Calculated properties

## Th3P4-type Th3As4, calculated at 600 K
r2SCAN+rVV10 results
50% thermal conductivity accumulation frequency at 100 nm grain size: 55 cm-1
90% thermal conductivity accumulation frequency at 100 nm grain size: 110 cm-1

## Mg5Y (P4/mmm)
r²SCAN results
mean density of states in a window of roughly ±0.2 eV centred on E_F: 0.522 states/eV per atom
ħω_p (directional average): 4.691 eV
ħω_p,ab: 5.147 eV
Drude plasma frequency for light polarized along c: 3.612 eV
direction-averaged ρλ: 15.52 10⁻¹⁶ Ω m²
basal-plane resistivity scaling figure of merit (ρ_0λ): 13.46 10⁻¹⁶ Ω m²

## Ta3Tl (P4/mmm), under an applied pressure of 3 GPa
HISS results
lowest optical phonon frequency at Γ (imaginary shown as negative): 117.6 cm-1

## TaRuPdPt (Pmmm)
r²SCAN results
CIE L*: 83
CIE a*: -1
CIE b*: 2
metric chroma C*_ab: 2

## BiIn3Te6 (P2_1/m)
r2SCAN+rVV10 results
average Bader volume of Bi: 28.6 Å3
average Bader volume of In: 21.8 Å3
average Bader volume of Te: 39.2 Å3

## tetragonal BaTiO3(110) on a fluorite CaF2(110) substrate
r2SCAN+rVV10 with HSE06 band edges results
ΔE_v (film relative to the substrate): 3.11 eV
ΔE_c (film relative to the substrate): -3.10 eV

## VWSe2S2 (P-6m2)
r2SCAN+rVV10 results
total magnetic moment per atom: 0.2 μB/atom

## Cs2ThMo3O12 (Pnnm)
r²SCAN results
average Bader charge of Cs: 0.92 e
average Bader charge of Th: 2.89 e
average Bader charge of Mo: 2.72 e
average Bader charge of O: -1.07 e